compound  symmetry  system  theory  remark  result  measured
ZrSSe/PtTe2 van der Waals heterostructure  -  -  r2SCAN+rVV10  unreliable, as it has next to no gap  interlayer binding energy 14.94 meV/Å²; interface spacing 3.515 angstrom; interface dipole Δ 0.399 eV  -
Ca3P3N7  P2/c, No. 13  calculated at 300 K  DFT-r2SCAN  -  κ_lat (a axis) 2.0 W/(m·K); lattice thermal conductivity along [010] 0.95 W/(m·K); lattice thermal conductivity along the c axis 2.8 W/(m·K)  -
CsAu3Ga2  Pnma, No. 62  -  DFT-r2SCAN  -  net magnetic moment μ 0.00 μB per atom  -
Ag2HgSnSeS3  Cm, No. 8  119Sn Mössbauer spectrum  r2SCAN+rVV10  -  Sn IS vs. CaSnO3 or SnO2 1.51 mm/s; Sn quadrupole splitting 0.07 mm/s; Sn-site V_zz -0.81 ×10²¹ V/m²; asymmetry parameter of the electric field gradient at Sn 0.58  -
CrFe4Ir4  I4/mmm, No. 139  -  DFT-PBEsol  doubtful  c13 122.5 GPa; c33 346.6 GPa; c44 188.4 GPa; frequency of the highest optical mode at Γ in the computed cell 261.9 cm-1; largest on-site spin moment 1.879 μB; isotropic Poisson ratio (VRH) 0.196  -
MgIrAsO6  P-31c, No. 163  -  DFT-r2SCAN  metallic, and in good metals electrons carry most of the heat  bulk-to-shear modulus ratio 1.89; longitudinal wave speed c_L 6.04 km s⁻¹; transverse sound velocity 3.37 km s⁻¹; v_m 3.75 km s⁻¹; Debye temperature θ_D 509 K; minimal lattice thermal conductivity (k_min) 1.5 W/(m·K)  -
Ag2HgSiTeS3  Cm, No. 8  -  r2SCAN and r2SCAN+rVV10  signs depend on the cell's orientation  electro-optic coefficient r42 8.80 pm/V; electro-optic coefficient r11 -7.03 pm/V; electro-optic coefficient r13 -5.82 pm/V; electro-optic coefficient r51 -5.13 pm/V; electro-optic coefficient r53 -3.29 pm/V; electro-optic coefficient r23 3.14 pm/V  -
B-vanadium pentoxide  -  holes  r2SCAN+SOC  -  Seebeck coefficient α for a doping density of 1e+18/cm³ at 900 K 802 μV K⁻¹; Seebeck coefficient α for a doping density of 1e+19/cm³ at 900 K 606 μV K⁻¹; Seebeck coefficient α for a doping density of 1e+20/cm³ at 900 K 409 μV K⁻¹; Seebeck coefficient α for a doping density of 1e+21/cm³ at 900 K 223 μV K⁻¹  -
tetragonal zircon bismuth vanadate  -  -  r2SCAN0, Reuss's bound, as under hydrostatic pressure  -  bulk modulus B 128 GPa  BiVO4 (C2/c): bulk modulus = 150 GPa
NaCu2AmF8  I422, No. 97  -  r2SCAN+U  -  magnetisation μ_0M 0.30 T  -
NiPt8Cu2  C2/m  -  DFT-r2SCAN  -  magnitude of the Cu quadrupole coupling constant 4.75 MHz; maximum copper nuclear quadrupole resonance (NQR) frequency 2.65 MHz  -
Rb3HoTm2S6  C2/m, No. 12  -  r2SCAN+rVV10  -  electron effective mass m_e* along the a direction 0.47 m_e; conduction-band effective mass along b 0.47 m_e; effective mass of electrons along the ab-plane normal 0.65 m_e  -